First-principles data

| formula | space group | system | method | static-limit frequency of the softest q = 0 optical phonon at 300 K from SCPH with a machine-learned force field [cm⁻¹] |
|---|---|---|---|---|
| La5AgS8 | I-4 | temperature: 300 | PET-MAD, anharmonic (SCPH), static frequency at 300 K, on a structure that the potential relaxed and DFT didn't | 25 |